First-principles data

Compound  Space group  Method  Magnetic moment per atom [μB/atom]
Sr2LaN2Cl  P-3m1, trigonal  DFT-r2SCAN  0.00